Formula, Symmetry, Functional, Result
orthorhombic CrNiP, "Pnma, No. 62", r2SCAN, Ni–P nearest-neighbor distance 2.22 Å; Cr–P nearest-neighbor distance 2.43 Å
trigonal KTl3Be2F8, "P-3m1, No. 164", r2SCAN, Be–F nearest-neighbor distance 1.54 Å; Tl–F nearest-neighbor distance 2.45 Å; K–F nearest-neighbor distance 2.59 Å
tetragonal Ru2NiSi, "P4/mmm, No. 123", r2SCAN, Ru–Ni nearest-neighbor distance 2.51 Å; Ru–Si nearest-neighbor distance 2.51 Å
monoclinic Na2TaCl6, "P2_1/c, No. 14", r2SCAN+rVV10, Ta–Cl nearest-neighbor distance 2.39 Å; Na–Cl nearest-neighbor distance 2.77 Å
tetragonal AuInTe2, "I-42m, No. 121", r2SCAN+rVV10, Au–Te nearest-neighbor distance 2.58 Å; In–Te nearest-neighbor distance 2.85 Å
Na2BiAcF8, Pmmm, r2SCAN, Bi–F nearest-neighbor distance 2.35 Å; Na–F nearest-neighbor distance 2.41 Å; Ac–F nearest-neighbor distance 2.47 Å
NiIr, Pmma, r2SCAN, Ni–Ir nearest-neighbor distance 2.55 Å
monoclinic Ba2Co(BO3)2, "C2/m, No. 12", r2SCAN+U, B–O nearest-neighbor distance 1.38 Å; Co–O nearest-neighbor distance 2.10 Å; Ba–O nearest-neighbor distance 2.73 Å